compound, symmetry, method, remark, result
Mo2N, I41/amd, r²SCAN, -, volume of the conventional unit cell (Z = 4) 143.4 Å³; volume per atom 11.95 Å³
MoHfSe3Te, P3m1, rev-vdW-DF2, -, volume of the conventional unit cell (Z = 1) 140.5 Å³
TeSe, P4/mmm, rev-vdW-DF2, -, volume of the conventional unit cell (Z = 1) 56.40 Å³
AuCaNa, F-43m, r²SCAN, -, volume of the conventional unit cell 343.7 Å³; number of atoms in the cell 12
Sn3La4Ge, Cm, GGA-PBEsol, -, volume of the conventional unit cell 476.0 Å³; number of atoms in the cell 16; volume per atom 29.75 Å³
Co2LaBaO6, P4/mmm, MACE-MPA-0 (machine-learned potential), -, volume of the conventional unit cell (10 atoms) 122.6 Å³; volume per atom 12.26 Å³
Sb4GaN4As, I-4m2, SCAN, -, volume of the conventional unit cell 364.0 Å³; number of formula units Z 2
MoV6, P-1, GGA-PBEsol, -, volume of the conventional unit cell 92.94 Å³; number of formula units Z 1
Mo4S4Se3Te, P3m1, GFN1-xTB (tight binding), doubtful: it relaxed to a cell whose proportions differ from the given one's by over 8%, volume of the conventional unit cell 225.3 Å³; number of formula units Z 1
LuYB2, P-1, GGA-PBEsol, -, volume of the conventional unit cell 135.2 Å³; number of formula units Z 2
TlNaCl3, R3, r²SCAN+rVV10, -, volume of the conventional unit cell (hexagonal axes) 805.5 Å³; number of formula units Z 6
GaZnLuO4, P2/m, HSE, -, volume of the conventional unit cell (14 atoms) 168.1 Å³; volume per atom 12.01 Å³
ZnMgTe2, R3m, PET-OMat-S (machine-learned potential), -, volume of the conventional unit cell (hexagonal axes) 384.5 Å³; number of atoms in the cell 12; volume per atom 32.04 Å³
Ti4Ni4GeSi3, Pm, MACE-MPA-0 (machine-learned potential), -, volume of the conventional unit cell 161.7 Å³; number of atoms in the cell 12
Ga2TeS, R3m, GGA-PBEsol, -, volume of the conventional unit cell (hexagonal axes) 254.4 Å³; number of formula units Z 3; volume per atom 21.20 Å³
Rh5RuMoTa, Amm2, MACE-MPA-0 (machine-learned potential), -, volume of the conventional unit cell 232.4 Å³; number of atoms in the cell 16
TaC, R3m, PET-OMat-S (machine-learned potential), -, volume of the conventional unit cell (hexagonal axes) 342.5 Å³; number of atoms in the cell 24
AlInBeSe4, I-4, PET-OMat-S (machine-learned potential), -, volume of the conventional unit cell (Z = 2) 344.5 Å³; volume per atom 24.61 Å³
SnCdO3, R3c, PET-OMAD-S (machine-learned potential), -, "volume of the conventional unit cell (hexagonal axes, Z = 6) 372.9 Å³"
Sc2ZrMg, Pmmm, LDA, -, volume of the conventional unit cell 87.46 Å³; number of formula units Z 1
Co4Sc2BCSi2, Amm2, HSE, -, volume of the conventional unit cell 223.7 Å³; number of atoms in the cell 20
VGdF6, Fm-3m, r²SCAN+U, -, volume of the conventional unit cell (32 atoms) 575.0 Å³
Ti2NiPd2, Cm, EAM (force field), -, volume of the conventional unit cell (Z = 2) 154.5 Å³
Fe3Al2Si3O12, Ia-3d, rev-vdW-DF2, -, volume of the conventional unit cell 1542 Å³; number of atoms in the cell 160